compound  symmetry  system  functional  remark  result
Y4C2BiS  P-6m2  -  r2SCAN  -  elastic shear modulus 58.9 GPa; Young's modulus of elasticity 146 GPa; ν 0.24; density ρ 6.13 g cm⁻³; bulk modulus under hydrostatic loading 95.2 GPa; elastic anisotropy (universal index) 0.04
Ca3MgFe2(CO3)6  P-1  -  r²SCAN+U  -  atomic volume 10.9 Å³/atom
cubic FeNi3(110) deposited on cubic HfO2(110)  -  -  r²SCAN+rVV10 with HSE06 band edges  this method failed a lab check: a barrier's change between two metals on one substrate  electron injection barrier 2.11 eV; hole injection barrier 3.32 eV
Ag2RhF8  C2/m  -  r2SCAN  -  ⟨μ_spin(Ag)⟩ including induced moments 0.90 μB; ⟨μ_spin(Rh)⟩ including induced moments 1.1 μB
SrNi3  Pmmn  -  r2SCAN  -  ρλ along the worst axis 117 ×10⁻¹⁶ Ω m²; transport spin polarization P_t 53 %
karrooite (MgTi2O5)  Cmcm  vacant O site (Va_O), crystallographic site 8f, atomic coordinates (0, 0.05, 0.11)  DD-RSH-CAM  further charges may be stable  trap level E_t − E_v (2+/+) 4.06 eV; trap depth E_c − E_t (2+/+) 1.87 eV; trap level E_t − E_v (+/0) 5.69 eV; trap depth E_c − E_t (+/0) 0.24 eV
CsTl2ScF6  P21/c  -  r2SCAN  -  formation energy relative to the convex hull 21 meV per atom; E_coh per atom 4.50 eV atom⁻¹; density ρ 5.69 g cm⁻³; E_form (SOC) -3.048 eV atom⁻¹
Sc4In2O9  P-3c1  Cl on O's site, site 6f at 0.31 0 0.25, in the growth that favours it most  r²SCAN with HSE06 band edges  -  energy of formation for net charge -1 with the electron chemical potential at the VBM 8.37 eV
ordered CdS0.6Se0.4  I-4m2  -  HSE06  -  lattice parameter a 4.236 Å; unit-cell edge length c 29.91 Å; density ρ 5.050 g cm⁻³; mean nearest-neighbour (NN) spacing 2.585 Å; shortest Cd–X distance (X in the first shell) 2.557 Å; maximum first-shell Cd–neighbour separation r_max 2.646 Å
In2Al2SbAs3  P-4m2  -  LDA  -  computed E_gap 0.36 eV
ScInTe3  Cmc21  -  r²SCAN+rVV10 with HSE06 band edges  -  p-type Fermi-level pinning energy relative to the valence band maximum -0.22 eV; n-type pinning energy below the conduction band minimum 0.02 eV
MgCd2Zn4O7  Cm  neutral O vacancy (site 5 of 7), 42-atom cell  r2SCAN  -  computed maximum bandgap in the neighbourhood of the Fermi energy 1.104 eV; computed energy gap between occupied and unoccupied states 1.104 eV